| formula | symmetry | method | result |
|---|---|---|---|
| C28H24O4S4 | P-1, no. 2 | r2SCAN+rVV10 | formation energy relative to the convex hull 205 meV atom⁻¹; atomisation energy per atom 5.02 eV atom⁻¹; mass per unit volume 1.49 g/cm^3 |
| β-NaTiO(PO4) | - | DFT-r2SCAN | formation energy relative to the convex hull 18 meV atom⁻¹; atomisation energy per atom 5.71 eV atom⁻¹; mass per unit volume 2.89 g/cm^3 |
| NaZnAlF6 | P-31c, no. 163 | DFT-r2SCAN | formation energy relative to the convex hull 5 meV atom⁻¹; atomisation energy per atom 4.54 eV atom⁻¹; mass per unit volume 3.53 g/cm^3 |
| LaAmI4 | C2/c, no. 15 | r2SCAN+rVV10 | formation energy relative to the convex hull 0.0 meV atom⁻¹; atomisation energy per atom 3.75 eV atom⁻¹; mass per unit volume 6.50 g/cm^3; formation energy with SOC -1.584 eV atom⁻¹ |
| K6Tl2Sb3 | C2/c, no. 15 | r2SCAN+rVV10 | formation energy relative to the convex hull 0.0 meV atom⁻¹; atomisation energy per atom 2.21 eV atom⁻¹; mass per unit volume 4.17 g/cm^3; formation energy with SOC -0.520 eV atom⁻¹ |
| C16H14N2O3 | P-1, no. 2 | r2SCAN+rVV10 | formation energy relative to the convex hull 220 meV atom⁻¹; atomisation energy per atom 5.14 eV atom⁻¹; mass per unit volume 1.44 g/cm^3 |
| NbAsO4 | P-1 | DFT-r2SCAN | formation energy relative to the convex hull 19 meV atom⁻¹; atomisation energy per atom 5.64 eV atom⁻¹; mass per unit volume 4.65 g/cm^3 |
| NaAg2SnF8 | P2/m, no. 10 | r2SCAN+rVV10 | formation energy relative to the convex hull 51 meV atom⁻¹; atomisation energy per atom 3.68 eV atom⁻¹; mass per unit volume 4.82 g/cm^3; formation energy with SOC -2.177 eV atom⁻¹ |
| Rb3Cu2CoF9 | Cm, no. 8 | r2SCAN+U | formation energy relative to the convex hull 18 meV atom⁻¹; mass per unit volume 4.87 g/cm^3 |
| CsThS2F | P21/m | r2SCAN+rVV10 | formation energy relative to the convex hull 37 meV atom⁻¹; atomisation energy per atom 5.46 eV atom⁻¹; mass per unit volume 4.81 g/cm^3; formation energy with SOC -2.629 eV atom⁻¹ |
| K2Ag2BaCl6 | C2/m, no. 12 | r2SCAN+rVV10 | formation energy relative to the convex hull 107 meV atom⁻¹; atomisation energy per atom 3.46 eV atom⁻¹; mass per unit volume 3.15 g/cm^3 |
| Ti3Ni4Bi4 | I-42m, no. 121 | DFT-r2SCAN | formation energy relative to the convex hull 0.0 meV atom⁻¹; atomisation energy per atom 4.11 eV atom⁻¹; mass per unit volume 9.36 g/cm^3; formation energy with SOC -0.263 eV atom⁻¹ |
| Li6Sn4O11 | P-1, no. 2 | DFT-r2SCAN | formation energy relative to the convex hull 41 meV atom⁻¹; atomisation energy per atom 4.55 eV atom⁻¹; mass per unit volume 5.11 g/cm^3; formation energy with SOC -1.988 eV atom⁻¹ |
| AcMgPuO6 | P312 | r2SCAN+U | formation energy relative to the convex hull 44 meV atom⁻¹; mass per unit volume 7.26 g/cm^3 |
| Ba6P2N | P2_1/c, no. 14 | r2SCAN+rVV10 | formation energy relative to the convex hull 16 meV atom⁻¹; atomisation energy per atom 3.71 eV atom⁻¹; mass per unit volume 4.70 g/cm^3 |
| AsS5Cl | P1 | r2SCAN+rVV10 | formation energy relative to the convex hull 30 meV atom⁻¹; atomisation energy per atom 3.01 eV atom⁻¹; mass per unit volume 2.48 g/cm^3 |
| Na2GeO2(OH)2·5H2O | P2_1, no. 4 | r2SCAN+rVV10 | formation energy relative to the convex hull 0.0 meV atom⁻¹; atomisation energy per atom 3.81 eV atom⁻¹; mass per unit volume 2.21 g/cm^3 |
| C26H40P2 | P-1, no. 2 | r2SCAN+rVV10 | formation energy relative to the convex hull 87 meV atom⁻¹; atomisation energy per atom 4.53 eV atom⁻¹; mass per unit volume 1.18 g/cm^3 |
| Mn2ZrF8 | I-4, no. 82 | r2SCAN+U | formation energy relative to the convex hull 0.0 meV atom⁻¹; mass per unit volume 4.32 g/cm^3 |
| CsLiRhF6 | P312, no. 149 | DFT-r2SCAN | formation energy relative to the convex hull 31 meV atom⁻¹; atomisation energy per atom 3.86 eV atom⁻¹; mass per unit volume 3.76 g/cm^3 |
| SrRuF6 | R-3m, no. 166 | DFT-r2SCAN | formation energy relative to the convex hull 0.0 meV atom⁻¹; atomisation energy per atom 4.54 eV atom⁻¹; mass per unit volume 4.75 g/cm^3 |
| Mg2TaVO6 | P21/m | r2SCAN+U | formation energy relative to the convex hull 91 meV atom⁻¹; mass per unit volume 6.04 g/cm^3; formation energy with SOC -2.932 eV atom⁻¹ |
| C6H8CdN10S2 | P21/c | r2SCAN+rVV10 | formation energy relative to the convex hull 287 meV atom⁻¹; atomisation energy per atom 4.40 eV atom⁻¹; mass per unit volume 2.14 g/cm^3 |
| Cs2ZnCrS4 | Fddd, no. 70 | r2SCAN+rVV10 | formation energy relative to the convex hull 38 meV atom⁻¹; atomisation energy per atom 3.56 eV atom⁻¹; mass per unit volume 3.61 g/cm^3 |
| Ca6Ge2O | P2_1/c, no. 14 | DFT-r2SCAN | formation energy relative to the convex hull 65 meV atom⁻¹; atomisation energy per atom 3.71 eV atom⁻¹; mass per unit volume 2.96 g/cm^3 |
| Na3Cd2CoO6 | C2/m | r2SCAN+U | formation energy relative to the convex hull 66 meV atom⁻¹; mass per unit volume 5.28 g/cm^3 |
| K3Ti2NbO8 | P-3m1, no. 164 | DFT-r2SCAN | formation energy relative to the convex hull 57 meV atom⁻¹; atomisation energy per atom 5.74 eV atom⁻¹; mass per unit volume 3.33 g/cm^3 |
| C34H28N4 | C2/m, no. 12 | r2SCAN+rVV10 | formation energy relative to the convex hull 189 meV atom⁻¹; atomisation energy per atom 5.23 eV atom⁻¹; mass per unit volume 1.29 g/cm^3 |
| Ca4BiAsBr2 | P2/m, no. 10 | r2SCAN+rVV10 | formation energy relative to the convex hull 73 meV atom⁻¹; atomisation energy per atom 3.80 eV atom⁻¹; mass per unit volume 4.17 g/cm^3; formation energy with SOC -1.616 eV atom⁻¹ |
| KSeO2Cl | P2_1/m, no. 11 | DFT-r2SCAN | formation energy relative to the convex hull 31 meV atom⁻¹; atomisation energy per atom 3.36 eV atom⁻¹; mass per unit volume 2.75 g/cm^3 |
| K3CeY2S6 | C2/m, no. 12 | r2SCAN+rVV10 | formation energy relative to the convex hull 4 meV atom⁻¹; atomisation energy per atom 5.04 eV atom⁻¹; mass per unit volume 3.30 g/cm^3 |
| Cr4OF11 | P2, no. 3 | r2SCAN+U | formation energy relative to the convex hull 30 meV atom⁻¹; mass per unit volume 3.93 g/cm^3 |